Compound	Symmetry	Method	Result
Ag2ScSbSe4	Cmme	PET-MAD-S 1.6 (machine-learned potential)	unit cell volume 736.9 Å³; number of atoms in the cell 32
CoIrAl2O8	Immm	MACE-MPA-0 (machine-learned potential)	conventional cell volume 234.8 Å³; number of formula units Z 2; volume per atom 9.783 Å³
W2SeTe3	P3m1	PBE+D3(BJ)	conventional cell volume (6 atoms) 138.5 Å³
Pr3RhTe4	P32	r²SCAN+rVV10	unit cell volume (48 atoms) 1373 Å³
Er2La3Mn2	C2/c	DFT (PBE)	volume of the conventional unit cell (28 atoms) 784.0 Å³; volume per atom 28.00 Å³
TiNbRu3Al3	Pmm2	DFT (PBEsol)	volume of the unit cell 116.5 Å³; number of atoms in the cell 8; volume per atom 14.56 Å³
SmMoO4Cl	C2/m	DFT (r2SCAN)	cell volume V 507.4 Å³; number of formula units Z 4
Ni6SnTe2	I4mm	DFT (r2SCAN)	cell volume V 272.0 Å³; number of formula units Z 2
RbLuRuH6	F-43m	r²SCAN+D3(BJ)-ATM	unit cell volume (Z = 4) 397.2 Å³
Mg3AlGaO6	R3m	DFT (LDA)	volume of the unit cell (hexagonal axes) 348.4 Å³; number of formula units Z 3
TlInS2	I-42d	r²SCAN+rVV10	cell volume V 439.0 Å³; number of atoms in the cell 16
GeHg2SnO5	P3m1	r²SCAN+D3(BJ)	volume of the unit cell 130.7 Å³; number of atoms in the cell 9